Simulation summary

Calculations on Na₂RuTaO₆ (P2₁/c, No. 14) (pair: Ru Ta) with PET-OMATPES, in a cluster expansion on structures that the potential relaxed and DFT didn't yield a disordering temperature by a learned potential's cluster expansion of 868 K, a temperature of full disorder by a learned potential's cluster expansion of 926 K, a share of antisites at 1000 K by a learned potential's cluster expansion of 50 % and an ordering energy by a learned potential's cluster expansion of 10 meV per atom.